DFT results

At the DFT-r2SCAN level, PdH2 [Fm-3m, cubic] shows a volume of the unit cell of 87.84 Å³, a number of formula units Z of 4 and a volume per atom of 7.320 Å³.

At the r2SCAN+D4 level, Cd2Hg4SeS5 [Cm] shows a volume of the unit cell of 625.8 Å³ and a number of formula units Z of 2.

According to DFT-r2SCAN, HfNbGe2 [R-3m] has a volume of the unit cell (hexagonal axes) of 226.4 Å³ and a number of atoms in the cell of 12.

According to MACE-MPA-0 (machine-learned potential), Ca2LaTaO6 [C2/m, monoclinic] has a volume of the unit cell (Z = 2) of 292.8 Å³ and a volume per atom of 14.64 Å³.

At the DFT-PBEsol level, TiNb4AlC2 [P-6m2, hexagonal] shows a volume of the unit cell of 116.5 Å³ and a number of formula units Z of 1.

According to r2SCAN+D3(BJ), KRbLi2Te2 [P4mm, tetragonal] has a volume of the unit cell of 182.6 Å³ and a number of atoms in the cell of 6.

According to DFT (LDA), VCl3 [R-3c, rhombohedral] has a volume of the unit cell (hexagonal axes) of 455.6 Å³ and a number of atoms in the cell of 24.

According to DFT-r2SCAN, MnP-type NiGe has a volume of the unit cell (8 atoms) of 106.2 Å³.

According to HSE06+D3, berndtite (SnS2) [P-3m1, trigonal] has a volume of the unit cell (3 atoms) of 65.31 Å³.

At the DFT-PBE level, karrooite (MgTi2O5) shows a volume of the unit cell of 373.0 Å³ and a number of formula units Z of 4.

According to DFT-r2SCAN, Mg2Hg2ZnCd3S8 [Pm, monoclinic] has a volume of the unit cell of 385.2 Å³ and a number of atoms in the cell of 16.

According to r2SCAN+rVV10, ordered GeTe0.5Se1.5 [Cmm2, orthorhombic] has a volume of the unit cell of 333.5 Å³ and a number of atoms in the cell of 12.